DFT results

IrCsS2 (space group P63/mmc) by GGA-PBEsol => volume of the conventional unit cell (8 atoms) 172.1 Å³, volume per atom 21.52 Å³
Sn5AlK (space group P3121) by r2SCAN+rVV10 => unit cell volume (Z = 3) 681.0 Å³
olivine-type FeLiAsO4 by r²SCAN (remark: not the ground state) => cell volume V (Z = 4) 310.7 Å³, volume per atom 11.10 Å³
Al2NiCo (space group P4/mmm) by r²SCAN => volume of the unit cell (Z = 1) 46.03 Å³, volume per atom 11.51 Å³
MoLiCsO4 (space group F-43m) by GGA-PBE => cell volume V (28 atoms) 618.2 Å³
Pt5Mn (space group Amm2) by r²SCAN => cell volume (12 atoms) 182.5 Å³
Zr2InC MAX phase (space group P63/mmc) by HSEsol => cell volume V 142.9 Å³, number of formula units Z 2, volume per atom 17.86 Å³
Sc3Ga5BAl3N12 (space group P31m) by r²SCAN => cell volume V (Z = 1) 271.9 Å³, volume per atom 11.33 Å³